DFT results

At the r2SCAN with spin–orbit coupling level, YTaFe<sub>2</sub> (space group #123) shows a m<sub>L</sub>(Fe) with spins along the c direction of 0.055 Bohr magnetons and a Fe orbital moment for magnetization along [110] of 0.064 Bohr magnetons.
According to r2SCAN, Sc<sub>6</sub>SbAs<sub>2</sub>Se<sub>3</sub> (space group #12) has a n(Sc 3d) per atom summed over filled states of 1.9, a band center ε_3d − E<sub>F</sub> of occupied Sc states of -3.16 eV, a n(Sb 5s) per atom summed over filled states of 1.6, a band center ε_5s − E<sub>F</sub> of occupied Sb states of -10.12 eV, a n(Sb 5p) per atom summed over filled states of 4.0 and a band center ε_5p − E<sub>F</sub> of occupied Sb states of -3.08 eV.
According to r2SCAN+rVV10, C<sub>17</sub>H<sub>15</sub>BrO<sub>3</sub>S (space group #2) has an average Bader charge of C of 0.02 e, an average Bader charge of H of 0.06 e, an average Bader charge of O of -1.30 e, an average Bader charge of S of 2.70 e and an average Bader charge of Br of -0.11 e.
At the r2SCAN level, LaPt<sub>2</sub>CuZn (space group #119) shows a V/N of 18.9 Å^3/atom.
According to r2SCAN with HSE06 band edges, a barium vacancy in fresnoite (Ba<sub>2</sub>TiSi<sub>2</sub>O<sub>8</sub>) (remark: further charges may be stable) has an emission bandwidth at 300 K for electron capture by a center of charge -1 of 0.81 eV.
According to r2SCAN+rVV10, CsPSeS2 (space group Immm) (at 300 K) has a κ<sub>lat</sub> (a axis) of 1.1 W m⁻¹ K⁻¹, a phonon thermal conductivity along b of 0.42 W m⁻¹ K⁻¹ and a LTC along the c-axis of 0.63 W m⁻¹ K⁻¹.
According to r2SCAN+SOC, NbMo3 (space group Immm) (at 8 GPa) has an electronic DOS in a window of about ±0.2 eV centered on the Fermi energy of 0.469 states/eV per atom and an average v<sub>F</sub> of 7.750 10⁵ m/s.
At the r2SCAN+rVV10 level, Li2PbCeBr8 (space group P-1) shows an EFG tensor eigenvalue V<sub>zz</sub> for Ce of 7.93 ×10²¹ V/m² and a quadrupole asymmetry parameter for cerium of 0.50.
According to r2SCAN+rVV10, C<sub>10</sub>H<sub>10</sub>Br<sub>4</sub>Cl<sub>2</sub>N<sub>2</sub>O<sub>2</sub>U (space group #2) has an EFG tensor eigenvalue V<sub>zz</sub> for O of 0.24 ×10²¹ V/m², a quadrupole asymmetry parameter for oxygen of 0.20, a magnitude of the O quadrupole coupling constant of 0.148 MHz, a highest O NQR frequency of 0.044 MHz, an EFG tensor eigenvalue V<sub>zz</sub> for Cl of 35.7 ×10²¹ V/m² and a quadrupole asymmetry parameter for chlorine of 0.26.
According to r2SCAN+rVV10, amorphous Hf<sub>0.78</sub>Si<sub>0.22</sub>O<sub>0.8</sub>N<sub>0.8</sub> (remark: a learned potential made the glass) has an average Born effective charge of Hf of 4.76 e, an average Born effective charge of N of -3.06 e, an average Born effective charge of O of -2.54 e and an average Born effective charge of Si of 3.45 e.
According to r2SCAN, Co<sub>14</sub>Al (space group #136) has a theoretical density of 8.56 g/cm3, a ΔE vs. competing phases of 94 meV per atom, a cohesive energy per atom of 4.63 eV atom⁻¹ and a DOS at the Fermi level of 0.92 per eV per atom.
At the r2SCAN+rVV10 shifted to the HSE06 gap level, Cs<sub>2</sub>AgI<sub>3</sub> (space group #62) shows a real part of the refractive index for E ∥ a at 589 nm of 1.92, a refractive index n along [010] at λ = 589 nm of 1.93 and a refractive index n<sub>c</sub> at 589 nm of 1.91.